Computed values

| compound | space group | system | functional | result |
|---|---|---|---|---|
| Sr2PtTiO6 | P21/c | - | DFT (r2SCAN) | heat capacity C_v at 50 K 34 J/(mol K); heat capacity C_v at 100 K 92 J/(mol K); heat capacity C_v at 200 K 164 J/(mol K); heat capacity C_v at 298 K 199 J/(mol K); heat capacity C_v at 600 K 233 J/(mol K); heat capacity C_v at 1000 K 243 J/(mol K) |
| Pd2CrO6 | P-1 | - | r2SCAN+rVV10 | phonon contribution to the entropy (T = 50 K) 9.9 J/(mol K); phonon contribution to the entropy (T = 100 K) 31.5 J/(mol K); phonon contribution to the entropy (T = 200 K) 88.2 J/(mol K); phonon contribution to the entropy (T = 298 K) 144.0 J/(mol K); phonon contribution to the entropy (T = 600 K) 275.4 J/(mol K); phonon contribution to the entropy (T = 1000 K) 383.4 J/(mol K) |
| LaAg8Sn3 | P3m1 | - | DFT (r2SCAN) | ΔE_hull 149 meV per atom; cohesive energy 3.11 eV/atom; N(E_F) 0.35 per eV per atom; unrenormalised electronic heat capacity coefficient 9.8 mJ/(mol K²); density ρ 8.94 g/cc; formation enthalpy with spin-orbit coupling -0.048 eV/atom |
| Tb2Te4O11 | C2/c | - | DFT (r2SCAN) | heat capacity C_v at 50 K 73 J/(mol K); heat capacity C_v at 100 K 167 J/(mol K); heat capacity C_v at 200 K 277 J/(mol K); heat capacity C_v at 298 K 335 J/(mol K); heat capacity C_v at 600 K 394 J/(mol K); heat capacity C_v at 1000 K 413 J/(mol K) |
| Ti3Co5Al2 | P4/mmm | +1.2% biaxial strain parallel to (001) | PBEsol+DMFT | Sommerfeld coefficient γ 35.35 mJ/(mol K²) |
| Fe3Te2 | Ibam | - | r2SCAN+rVV10 | ΔE_hull 70 meV per atom; cohesive energy 3.97 eV/atom; N(E_F) 0.45 per eV per atom; unrenormalised electronic heat capacity coefficient 5.25 mJ/(mol K²); density ρ 6.82 g/cc; formation enthalpy with spin-orbit coupling -0.007 eV/atom |
| MgZrO3 | R3c | - | r2SCAN, quasi-harmonic to first order, at constant pressure, with the electrons' part, if any | r2SCAN isobaric heat capacity at 300 K 96.5 J/(mol K) |
| Sr2Ag2Sn | C2/c | - | DFT (r2SCAN) | ΔE_hull 10 meV per atom; cohesive energy 3.00 eV/atom; N(E_F) 0.16 per eV per atom; unrenormalised electronic heat capacity coefficient 1.85 mJ/(mol K²); density ρ 6.09 g/cc; formation enthalpy with spin-orbit coupling -0.487 eV/atom |
| Au4InBi | Cmcm | - | DFT (r2SCAN) | ΔE_hull 62 meV per atom; cohesive energy 3.10 eV/atom; N(E_F) 0.30 per eV per atom; unrenormalised electronic heat capacity coefficient 4.26 mJ/(mol K²); density ρ 14.57 g/cc; formation enthalpy with spin-orbit coupling -0.011 eV/atom |
| Y5Co2Al2 | Pbam | - | DFT (r2SCAN) | ΔE_hull 4 meV per atom; cohesive energy 4.42 eV/atom; N(E_F) 0.54 per eV per atom; unrenormalised electronic heat capacity coefficient 11.43 mJ/(mol K²); density ρ 4.95 g/cc |
| Ti2Ge | I4/mcm | - | PBEsol+DMFT | Sommerfeld coefficient γ 4.551 mJ/(mol K²) |
| MgNiFe4O8 | C2/m | - | r2SCAN+U | heat capacity C_v at 50 K 20 J/(mol K); heat capacity C_v at 100 K 85 J/(mol K); heat capacity C_v at 200 K 203 J/(mol K); heat capacity C_v at 298 K 265 J/(mol K); heat capacity C_v at 600 K 323 J/(mol K); heat capacity C_v at 1000 K 340 J/(mol K) |
| Y2TiSnO6 | P21/m | - | PET-MAD, harmonic, on a structure that the potential relaxed and DFT didn't | first phononic band gap edge ratio from a machine-learned interatomic potential (upper/lower, 1 when there is no gap) 1.02; zero-point energy from a machine-learned potential 61.5 meV per atom; vibrational contribution to the entropy at T = 298 K (ML potential) 207 J/(mol K) |
| ZnIn6Al2SnN10 | P1 | - | r2SCAN, harmonic | ratio of the frequencies just above and just below the lowest phonon gap in r2SCAN (1 for a gapless spectrum) 1.34; r2SCAN ZPE 69.8 meV per atom; harmonic vibrational entropy at 298 K from r2SCAN 390 J/(mol K) |
| Na2NiO2 | P-3m1 | - | PBEsol+DMFT | Sommerfeld coefficient γ 19.060 mJ/(mol K²) |
| NiPtTe2 | R3m | - | r2SCAN+rVV10 | ΔE_hull 79 meV per atom; cohesive energy 4.25 eV/atom; N(E_F) 0.48 per eV per atom; unrenormalised electronic heat capacity coefficient 4.48 mJ/(mol K²); density ρ 9.90 g/cc; formation enthalpy with spin-orbit coupling -0.225 eV/atom |